First-principles data

Zn$_{2}$SnGeO$_{6}$ [No. 146] by PET-OMAD-S (machine-learned potential) => unit-cell volume (hexagonal axes, 30 atoms) 319.3 Å³
potassium calcium manganese telluride (K$_{2}$CaMn$_{2}$Te$_{4}$) [No. 8] by PBEsol => cell volume 564.7 Å³, number of formula units Z 2
3C-germanium carbide by rev-vdW-DF2 => cell volume (Z = 4) 98.88 Å³
Cu$_{6}$In intermetallic [No. 129] by r2SCAN => cell volume (56 atoms) 716.8 Å³
silver cadmium iron telluride (AgCd$_{2}$FeTe$_{4}$) [No. 121] by r2SCAN+rVV10 => volume of the conventional unit cell (16 atoms) 509.9 Å³
beta-iron monoboride [No. 62] by HSE06+D3 => unit cell volume (8 atoms) 68.16 Å³
ordered K$_{0.8}$Li$_{0.2}$I [No. 166] by PBEsol => volume of the conventional unit cell (hexagonal axes) 1175 Å³, number of atoms in the cell 30
LaScTa2(PO4)4(SO4)2 [P1] by HSE06 => volume of the conventional unit cell (34 atoms) 510.7 Å³